First-principles data

BiGeTe3 (C2/m, No. 12), CB electrons / r²SCAN with spin–orbit coupling (remark: The undoped crystal's own electrons and holes change the coefficient by 10 μV/K or more up to 10²⁰ per cm³ at 300 K, up to 10²⁰ at 600 K and up to 10²⁰ at 900 K, and the second set's often at heavier doping and lower temperature too. Those values hang on the overlap, and on giving electrons and holes the same relaxation time. r2SCAN can close a real gap. HSE06 gives these bands no gap) / largest ratio of power factor to scattering time at 600 K 24 ×10¹⁰ W/(m K² s) / largest ratio of power factor to scattering time at 900 K 28 ×10¹⁰ W/(m K² s)
half-Heusler BiPdSc, free holes / HSE06 with spin–orbit coupling / largest ratio of power factor to scattering time at 300 K 5.2 ×10¹⁰ W/(m K² s) / largest ratio of power factor to scattering time at 600 K 14 ×10¹⁰ W/(m K² s) / largest ratio of power factor to scattering time at 900 K 25 ×10¹⁰ W/(m K² s)
TlC3H2S (P-1, No. 2), CB electrons / HSE06 with spin–orbit coupling / largest ratio of power factor to scattering time at 300 K 11 ×10¹⁰ W/(m K² s) / largest ratio of power factor to scattering time at 600 K 26 ×10¹⁰ W/(m K² s) / largest ratio of power factor to scattering time at 900 K 38 ×10¹⁰ W/(m K² s)
CeHf7O16 (P1, No. 1), CB electrons / HSE06 with spin–orbit coupling (remark: The electrons are so heavy that they may hop rather than move in bands, which the calculation assumes) / largest ratio of power factor to scattering time at 300 K 0.18 ×10¹⁰ W/(m K² s) / largest ratio of power factor to scattering time at 600 K 0.17 ×10¹⁰ W/(m K² s) / largest ratio of power factor to scattering time at 900 K 0.15 ×10¹⁰ W/(m K² s)
MoN2 (P-6m2), holes / r²SCAN with spin–orbit coupling (remark: The undoped crystal's own electrons and holes change the coefficient by 10 μV/K or more up to 10¹⁸ per cm³ at 900 K, and the second set's often at heavier doping and lower temperature too. Those values hang on the gap, and on giving electrons and holes the same relaxation time. r2SCAN usually makes a gap too narrow. HSE06 gives these bands a gap of 1.17 eV) / largest ratio of power factor to scattering time at 300 K 6.5 ×10¹⁰ W/(m K² s) / largest ratio of power factor to scattering time at 600 K 24 ×10¹⁰ W/(m K² s) / largest ratio of power factor to scattering time at 900 K 48 ×10¹⁰ W/(m K² s)
half-Heusler NiSnZr, CB electrons / r²SCAN with spin–orbit coupling (remark: The undoped crystal's own electrons and holes change the coefficient by 10 μV/K or more up to 10¹⁸ per cm³ at 600 K and up to 10¹⁹ at 900 K, and the second set's often at heavier doping and lower temperature too. Those values hang on the gap, and on giving electrons and holes the same relaxation time. HSE06 gives these bands a gap of 0.58 eV) / largest ratio of power factor to scattering time at 300 K 15 ×10¹⁰ W/(m K² s) / largest ratio of power factor to scattering time at 600 K 41 ×10¹⁰ W/(m K² s) / largest ratio of power factor to scattering time at 900 K 71 ×10¹⁰ W/(m K² s)
InSb3S6 (P21/m), electrons / HSE06 with spin–orbit coupling / largest ratio of power factor to scattering time at 300 K 9.2 ×10¹⁰ W/(m K² s) / largest ratio of power factor to scattering time at 600 K 15 ×10¹⁰ W/(m K² s) / largest ratio of power factor to scattering time at 900 K 25 ×10¹⁰ W/(m K² s)
LiBrO4·3H2O (P63mc, No. 186), free holes / r²SCAN with spin–orbit coupling / largest ratio of power factor to scattering time at 300 K 11 ×10¹⁰ W/(m K² s) / largest ratio of power factor to scattering time at 600 K 17 ×10¹⁰ W/(m K² s) / largest ratio of power factor to scattering time at 900 K 20 ×10¹⁰ W/(m K² s)
C4H7ClN2Na2O4S (Imma, No. 74), CB electrons / HSE06 with spin–orbit coupling / largest ratio of power factor to scattering time at 300 K 7.2 ×10¹⁰ W/(m K² s) / largest ratio of power factor to scattering time at 600 K 13 ×10¹⁰ W/(m K² s) / largest ratio of power factor to scattering time at 900 K 15 ×10¹⁰ W/(m K² s)
VO(AsO4) (Pnma), holes / r²SCAN with spin–orbit coupling / largest ratio of power factor to scattering time at 300 K 13 ×10¹⁰ W/(m K² s) / largest ratio of power factor to scattering time at 600 K 23 ×10¹⁰ W/(m K² s) / largest ratio of power factor to scattering time at 900 K 28 ×10¹⁰ W/(m K² s)
ScPSe2S2 (P-1), electrons / r²SCAN with spin–orbit coupling / largest ratio of power factor to scattering time at 300 K 7.0 ×10¹⁰ W/(m K² s) / largest ratio of power factor to scattering time at 600 K 14 ×10¹⁰ W/(m K² s) / largest ratio of power factor to scattering time at 900 K 19 ×10¹⁰ W/(m K² s)
vacancy-ordered double perovskite Cl6Cs2Te, free holes / HSE06 with spin–orbit coupling / largest ratio of power factor to scattering time at 300 K 20 ×10¹⁰ W/(m K² s) / largest ratio of power factor to scattering time at 600 K 28 ×10¹⁰ W/(m K² s) / largest ratio of power factor to scattering time at 900 K 30 ×10¹⁰ W/(m K² s)